DFT results

Within r2SCAN+rVV10, a hole trapped by its own lattice distortion in tetragonal Ga4Sb3As (I-42m, tetragonal) (remark: no self-trapped carrier was found) is found to have a trapping energy E_trap of 0.00 eV.
Within r2SCAN, a small electron polaron in stibiocolumbite (NbSbO4) is found to have a trapping energy E_trap of 0.38 eV, an energy level below the conduction band minimum of 0.93 eV, a lattice distortion energy of 0.55 eV and a hopping energy barrier E_hop of 0.06 eV.
Within r2SCAN, a hole trapped by its own lattice distortion in inverse spinel Mg2SnO4 (Imma, orthorhombic) is found to have a trapping energy E_trap of 0.81 eV, an energy level above the valence band maximum of 2.04 eV and a lattice distortion energy of 1.23 eV.
Within r2SCAN, a hole trapped by its own lattice distortion in rhombohedral ZnGa4As4S (R3m, rhombohedral) (remark: no self-trapped carrier was found) is found to have a trapping energy E_trap of 0.00 eV.
A small electron polaron in tetragonal KNaLaNbO5 (P4/nmm, tetragonal) was studied in r2SCAN, where its trapping energy E_trap equals 0.66 eV, its energy level below the conduction band minimum equals 1.85 eV, its lattice distortion energy equals 1.19 eV and its hopping energy barrier E_hop equals 0.42 eV.
Within r2SCAN+rVV10, a small electron polaron in β-GaS (P6_3/mmc, hexagonal) (remark: no self-trapped carrier was found) is found to have a trapping energy E_trap of 0.00 eV.
Within r2SCAN+rVV10, a hole trapped by its own lattice distortion in tetragonal Cd2SeS (P-4m2, tetragonal) (remark: no self-trapped carrier was found) is found to have a trapping energy E_trap of 0.00 eV.
A hole trapped by its own lattice distortion in triclinic C10H14B2CdCl4N2O4 (P-1, triclinic) was studied in r2SCAN+rVV10, where its trapping energy E_trap equals 0.83 eV, its energy level above the valence band maximum equals 2.31 eV, its lattice distortion energy equals 1.48 eV and its hopping energy barrier E_hop equals 0.19 eV.
A small electron polaron in orthorhombic RbHfF5 (Cmce, orthorhombic) was studied in r2SCAN, where its trapping energy E_trap equals 1.10 eV, its energy level below the conduction band minimum equals 2.64 eV, its lattice distortion energy equals 1.54 eV and its hopping energy barrier E_hop equals 0.36 eV.
Within r2SCAN+rVV10, a self-trapped hole in Mg3CdTe4 (P-4m2) (remark: no self-trapped carrier was found) is found to have a trapping energy E_trap of 0.00 eV.
Within r2SCAN, a small electron polaron in monoclinic Zn4V2O9 (P2_1, monoclinic) is found to have a trapping energy E_trap of 0.64 eV, an energy level below the conduction band minimum of 1.59 eV, a lattice distortion energy of 0.95 eV and a hopping energy barrier E_hop of 0.33 eV.
Within r2SCAN, a hole trapped by its own lattice distortion in rhombohedral Ca3WO6 (R-3, rhombohedral) is found to have a trapping energy E_trap of 0.87 eV, an energy level above the valence band maximum of 2.37 eV and a lattice distortion energy of 1.50 eV.
Within r2SCAN, a small electron polaron in monoclinic CaO2 (C2/c, monoclinic) is found to have a trapping energy E_trap of 2.43 eV, an energy level below the conduction band minimum of 4.03 eV and a lattice distortion energy of 1.60 eV.
A hole trapped by its own lattice distortion in monoclinic Sn(SeO3)2 (P2_1/c, monoclinic) was studied in r2SCAN, where its trapping energy E_trap equals 0.57 eV, its energy level above the valence band maximum equals 1.61 eV and its lattice distortion energy equals 1.04 eV.
A hole trapped by its own lattice distortion in monoclinic Ba2MgGa2P4 (C2/m, monoclinic) was studied in r2SCAN (remark: no self-trapped carrier was found), where its trapping energy E_trap equals 0.00 eV.
Within r2SCAN, a small electron polaron in rhombohedral Zn5Se4S (R3m, rhombohedral) (remark: no self-trapped carrier was found) is found to have a trapping energy E_trap of 0.00 eV.
Within r2SCAN, a hole trapped by its own lattice distortion in celestine (SrSO4) is found to have a trapping energy E_trap of 1.08 eV, an energy level above the valence band maximum of 2.74 eV and a lattice distortion energy of 1.66 eV.
A hole trapped by its own lattice distortion in monoclinic K6Si2O7 (P2_1/c, monoclinic) was studied in r2SCAN, where its trapping energy E_trap equals 0.83 eV, its energy level above the valence band maximum equals 2.04 eV and its lattice distortion energy equals 1.21 eV.
Within r2SCAN+rVV10, a hole trapped by its own lattice distortion in rhombohedral Pb2O3 (R-3, rhombohedral) is found to have a trapping energy E_trap of 0.14 eV, an energy level above the valence band maximum of 0.90 eV and a lattice distortion energy of 0.76 eV.
Within r2SCAN, a hole trapped by its own lattice distortion in hexagonal SrHfSi3O9 (P-6c2, hexagonal) is found to have a trapping energy E_trap of 0.81 eV, an energy level above the valence band maximum of 2.31 eV, a lattice distortion energy of 1.50 eV and a hopping energy barrier E_hop of 0.24 eV.
Within r2SCAN, a hole trapped by its own lattice distortion in rock-salt CaO is found to have a trapping energy E_trap of 0.18 eV, an energy level above the valence band maximum of 1.09 eV and a lattice distortion energy of 0.91 eV.
Within r2SCAN, a small electron polaron in monoclinic Ag3HfF7 (Cm, monoclinic) is found to have a trapping energy E_trap of 0.45 eV, an energy level below the conduction band minimum of 1.69 eV and a lattice distortion energy of 1.24 eV.
A small electron polaron in rhombohedral Al4C3 (R-3m, rhombohedral) was studied in r2SCAN (remark: no self-trapped carrier was found), where its trapping energy E_trap equals 0.00 eV.
Within r2SCAN, a hole trapped by its own lattice distortion in kiddcreekite Cu6SnWS8 (remark: no self-trapped carrier was found) is found to have a trapping energy E_trap of 0.00 eV.
Within r2SCAN+rVV10, a hole trapped by its own lattice distortion in rhombohedral CdIn4As4S (R3m, rhombohedral) (remark: no self-trapped carrier was found) is found to have a trapping energy E_trap of 0.00 eV.
Within r2SCAN+rVV10, a small electron polaron in monoclinic CsCdAsSe3 (P2_1/c, monoclinic) is found to have a trapping energy E_trap of 0.68 eV, an energy level below the conduction band minimum of 1.54 eV and a lattice distortion energy of 0.86 eV.
Within r2SCAN+rVV10, a self-trapped electron in Au2(SeO3)2(SeO4) (Cmc21) (remark: no self-trapped carrier was found) is found to have a trapping energy E_trap of 0.00 eV.
Within r2SCAN+rVV10, a self-trapped hole in Hg2PBrCl (C2/m) is found to have a trapping energy E_trap of 0.10 eV, an energy level above the valence band maximum of 1.08 eV and a lattice distortion energy of 0.98 eV.
Within r2SCAN+rVV10, a small electron polaron in rhombohedral Te4O9 (R-3, rhombohedral) is found to have a trapping energy E_trap of 0.45 eV, an energy level below the conduction band minimum of 1.48 eV, a lattice distortion energy of 1.03 eV and a hopping energy barrier E_hop of 0.45 eV.
A hole trapped by its own lattice distortion in monoclinic WO3 (P2_1/c, monoclinic) was studied in r2SCAN, where its trapping energy E_trap equals 0.34 eV, its energy level above the valence band maximum equals 1.02 eV and its lattice distortion energy equals 0.68 eV.
Within r2SCAN, a small electron polaron in gamma-B (remark: no self-trapped carrier was found) is found to have a trapping energy E_trap of 0.00 eV.